Calculated properties

crystal	space group	case	functional	remark	formation enthalpy [eV]
Ba6Bi3O2	I4/mmm	neutral O interstitial, 33-atom cell, from the pure elements	HSE06	doubtful: it includes the strain energy of another functional's geometry	-1.83
SnGe4O9	C2	neutral Sn interstitial, 28-atom cell, from the pure elements	PBEsol	-	1.21
SrCoGe2	R-3m	neutral Sr vacancy, 32-atom cell, from the pure elements	r²SCAN+rVV10	doubtful: it includes the strain energy of another functional's geometry	3.07
InGa3N4	P-43m	neutral N vacancy, N-rich	r2SCAN	-	2.22
rock-salt LaSe	Fm-3m	neutral La vacancy, La-rich	r²SCAN+rVV10	-	2.23
HfPt4S2Se8	P-3m1	neutral Se-site vacancy (site 4 of 4), 45-atom cell, from the pure elements	rVV10	-	1.61
Sc2IrPt	Cmmm	neutral Ir-site vacancy, 32-atom cell, from the pure elements	HSE06	doubtful: it includes the strain energy of another functional's geometry	1.88
Ni3Sn-type La3Al	P63/mmc	neutral Al vacancy, Al-rich	r2SCAN	-	2.61
Sn2Pt3SSe9	P3m1	neutral Se-on-Pt antisite (site 1 of 3), 45-atom cell, from the pure elements	r²SCAN+D3(BJ)	-	2.12
Sc6IrTe2	P-62m	neutral Sc-site vacancy, site 3f at 0.39 0 0, Sc-rich	r2SCAN	-	0.98
CaCuAl	I4/mmm	neutral Al interstitial, 30-atom cell, from the pure elements	HSE06	doubtful: it includes the strain energy of another functional's geometry	1.11
Sc3In5	Cmmm	neutral In-site vacancy (site 1 of 3), 32-atom cell, Sc-rich	PBEsol	-	0.40
Mg4Rh2AuCu	R-3m	neutral Rh-on-Cu antisite, 32-atom cell, from the pure elements	HSE06	doubtful: it includes the strain energy of another functional's geometry	-1.61
Mg14GaSn	P4/mmm	neutral Ga-on-Mg antisite (site 4 of 5), 32-atom cell, from the pure elements	SevenNet-l3i5 (machine-learned potential)	-	-0.17
ordered BeGe0.5Si0.5P2	I-4	neutral Be-site vacancy, site 2a at 0 0 0, Be-rich	r2SCAN	-	3.76
TiVN	P3m1	neutral N-site vacancy, 27-atom cell, from the pure elements	HSE06	doubtful: it includes the strain energy of another functional's geometry	4.23
Ni3Zn	I4/mmm	neutral Ni-site vacancy (site 3 of 3), 32-atom cell, Ni-rich	SevenNet-l3i5 (machine-learned potential)	-	0.94
Cu14AlSn	Amm2	neutral Cu-site vacancy (site 7 of 7), 48-atom cell, from the pure elements	PET-OMat-S (machine-learned potential)	-	0.83
SrBeAsH	P4/nmm	neutral Be-site vacancy, 32-atom cell, from the pure elements	HSE06	doubtful: it includes the strain energy of another functional's geometry	2.11
Ca2RhPdSn4	Amm2	neutral Sn-on-Pd antisite, 32-atom cell, from the pure elements	r2SCAN	-	2.23
cuprite (Cu2O)	-	neutral Cu-site vacancy, Cu-rich	r2SCAN	-	0.53
LaPd6Te2	Cm	neutral Pd-site vacancy (next to 4 La and 8 Pd), 36-atom cell, from the pure elements	PBEsol	-	1.26
CaGa2S4	Cccm	neutral S vacancy, site 8l at 0.23 0.92 0, S-rich	r2SCAN	-	2.89
SiGe	R3m	neutral Si-on-Ge antisite (site 4 of 8), 48-atom cell, Si-rich	PBEsol	-	0.01
In5Al	Fmmm	neutral Al-on-In antisite (10-fold site), 24-atom cell, In-rich	BEEF-vdW	doubtful: it includes the strain energy of another functional's geometry	-0.62
Cu3Au-type Pt3Zn	-	neutral Zn-site vacancy, Zn-rich	r2SCAN	-	2.12
Cd2Sn3ZnO6	Cm	neutral F interstitial, 24-atom cell, from the pure elements	r²SCAN+rVV10	-	-3.18
YScInN3	P2/m	neutral In-on-Y antisite, 24-atom cell, from the pure elements	r2SCAN	-	4.02
C14H8Cu2N6O	C2/c	neutral N-site vacancy, site 8f at 0.13 0.18 0.13, N-rich	r²SCAN+rVV10	-	1.54
SiS2	P21/c	neutral Si-site vacancy, Si-rich	r²SCAN+rVV10	-	4.60
C14 Be2W	P63/mmc	neutral H interstitial, 36-atom cell, Be-rich	PET-OMAD-S (machine-learned potential)	-	0.52